First-principles data

Crystal & Space group & Theory & r2SCAN Sommerfeld coefficient [mJ/(mol K²)] \\
\hline
TmPt7Sb2 & I4/mmm, #139 & r2SCAN with the coupling to phonons & 7.52 \\